DFT results

1. Ag2HgI4 [P-42m]: r2SCAN (remark: without LO-TO splitting) highest phonon wavenumber at q = 0 (without LO–TO splitting) 118 cm^-1
2. HfZrCo2Zn [#44], +2.25% uniaxial strain parallel to [010]: PBEsol (remark: without LO-TO splitting) highest phonon wavenumber at q = 0 (without LO–TO splitting) 262 cm^-1
3. ordered Ge0.2Si0.8 [#119]: PET-OMAD-S (machine-learned potential) (remark: without LO-TO splitting) highest phonon wavenumber at q = 0 (without LO–TO splitting) 489 cm^-1
4. LiCu2SbS4 [#121]: r2SCAN (remark: without LO-TO splitting) highest phonon wavenumber at q = 0 (without LO–TO splitting) 387 cm^-1
5. Sc2N [I41/amd]: r2SCAN (remark: without LO-TO splitting) highest phonon wavenumber at q = 0 (without LO–TO splitting) 471 cm^-1
6. C2H4LiNaO5 [P-1]: r2SCAN+rVV10 (remark: without LO-TO splitting) highest phonon wavenumber at q = 0 (without LO–TO splitting) 3608 cm^-1
7. CaAlSiN3 [#4]: HSEsol (remark: without LO-TO splitting) highest phonon wavenumber at q = 0 (without LO–TO splitting) 932 cm^-1
8. CoGe [#191]: HSE06 (remark: without LO-TO splitting) highest phonon wavenumber at q = 0 (without LO–TO splitting) 388 cm^-1